Within r2SCAN+rVV10, Cs3Sr2Br4Cl3 in #44 is found to have a m_e* of 0.41 m_e.